DFT results

DFT (r2SCAN) run on AgAl (P4/nmm) finished: unit cell dimension a = 3.453 Å, unit-cell parameter c = 5.536 Å, theoretical density = 6.786 g/cm3, ⟨dNN⟩ = 2.722 Å, average distance from Ag to its 6 nearest neighbors = 2.750 Å
DFT (r2SCAN) run on LaLuCo2Si2 (Imma), under uniaxial strain of +2.4% in the [100] direction finished: unit cell dimension a = 5.567 Å, b = 5.470 Å, theoretical density = 7.239 g/cm3, ⟨dNN⟩ = 2.508 Å, d_min(La–first shell) = 2.992 Å, largest La–ligand distance in the first coordination shell = 3.970 Å
DFT (r2SCAN) run on SrSiO3 (Pm-3m), Te substituting for Si, 1 in 8 finished: unit cell dimension a = 3.742 Å, mean distance between the dopant and its 6 nearest neighbours = 2.063 Å, atomic volume change ΔΩ/Ω0 = 7.035 %
DFT (r2SCAN) run on LaAg3Zn2 (P6/mmm) finished: unit cell dimension a = 5.676 Å, unit-cell parameter c = 4.292 Å
r²SCAN+D3(BJ) run on Bi2Sb2SSeTe4 (Cm) finished: unit cell dimension a = 20.25 Å, b = 4.236 Å, unit-cell parameter c = 7.340 Å, theoretical density = 6.822 g/cm3, ⟨dNN⟩ = 2.907 Å, conventional unit-cell parameter β = 97.21 degrees
DFT (r2SCAN) run on Mo3Te4 (R-3), Mn substituting for Mo, 1 in 12 finished: unit cell dimension a = 10.38 Å, unit-cell parameter c = 11.80 Å, mean distance between the dopant and its 9 nearest neighbours = 2.663 Å, atomic volume change ΔΩ/Ω0 = -1.554 %
DFT-PBEsol run on Fe2Co (P-3m1) finished: unit cell dimension a = 3.960 Å, unit-cell parameter c = 2.438 Å
DFT (r2SCAN) run on Sc2W2BC2 (P1), -1.6% biaxial strain in the (001) plane finished: unit cell dimension a = 5.665 Å, b = 6.278 Å, unit-cell parameter c = 6.404 Å, theoretical density = 8.961 g/cm3, ⟨dNN⟩ = 2.131 Å, d_min(C–first shell) = 2.012 Å